At the r²SCAN level, Sr3CdF8 (space group I4/mmm) shows an electron effective mass of 0.62 electron masses.

According to r2SCAN+D3(BJ), La3H3I2ClBr3 (space group Cm) (remark: doubtful) has an electron effective mass of 2.65 electron masses.

According to r²SCAN, trigonal Ag2Sc2ZrS6 (space group P-31m, trigonal) has an electron effective mass of 0.64 electron masses.

At the r²SCAN level, monoclinic NaPHSe3 (space group C2/m, monoclinic) shows an electron effective mass of 0.42 electron masses.